Computed values

Q: What does r2SCAN+rVV10 give for MgInN (P4/nmm)?
A: The ΔHf is -0.53 eV/atom.

Q: What does DFT (PBE) give for CePt2Al2 (No. 129)?
A: The ΔHf is -1.06 eV/atom.

Q: What does r2SCAN meta-GGA give for Sr3Al2Ge2 (No. 71)?
A: The ΔHf is -0.60 eV/atom.

Task: estimate the r2SCAN+rVV10 result for Ca3PdS4 (No. 12).
Answer: ΔHf -1.86 eV/atom

Task: estimate the HSE06+D3 result for PdIBr (P21/c).
Answer: ΔHf -0.36 eV/atom

Q: What does PET-MAD-S 1.6 (machine-learned potential) give for HfTiSiGe (Pmmm) (1 + 1 superlattice)?
A: The ΔHf is -0.45 eV/atom.

Q: What does DFT-LDA give for CdAs2O6 (cadmium metaarsenate) (No. 162)?
A: The ΔHf is -1.52 eV/atom.

Task: estimate the r2SCAN+rVV10 result for NbMo5Pt2 (P-4m2) (remark: doubtful: it includes the strain energy of another functional's geometry).
Answer: ΔHf -0.17 eV/atom

Q: What does optB86b-vdW give for PbHSeBr (No. 12)?
A: The ΔHf is -0.44 eV/atom.

Task: estimate the r2SCAN meta-GGA result for Ba3Ni2As2H4 (No. 139).
Answer: ΔHf -0.67 eV/atom

Q: What does r2SCAN+rVV10 give for Ba3Pb6As4S15 (R3m)?
A: The ΔHf is -0.91 eV/atom.

Q: What does r2SCAN meta-GGA give for ZnV2O6 (zinc metavanadate) (No. 2)?
A: The ΔHf is -2.31 eV/atom.